DFT results

r2SCAN with spin–orbit coupling predicts that holes in CsBePO4 in Pnma has a Seebeck coefficient at 900 K (doping 1e+18 per cm³) of 755 μV/K, a Seebeck coefficient at 900 K (doping 1e+19 per cm³) of 557 μV/K, a Seebeck coefficient at 900 K (doping 1e+20 per cm³) of 359 μV/K and a Seebeck coefficient at 900 K (doping 1e+21 per cm³) of 165 μV/K.